Computed values

| compound | space group | theory | remark | magnetic moment [μB per formula unit] |
|---|---|---|---|---|
| Cr4Al2O9 | #165 | HSE06 | - | 0.00 |
| CrAuS2 | #164 | r²SCAN+rVV10 | another spin order may be lower | 3.00 |
| Ti3Ni20P6 | Fm-3m | r2SCAN | - | 0.00 |
| LiLa3Se5 | P63/mcm | r2SCAN | - | 0.00 |
| SnCoCl6 | #148 | MN15 | another spin order may be lower | 3.00 |
| NbTaTi2C4 | #166 | r2SCAN | - | 0.00 |
| CoCsO2 | #227 | r²SCAN+rVV10 | - | 4.0 |
| anti-Ruddlesden–Popper Ca4As2O | I4/mmm | r²SCANh | - | 0.00 |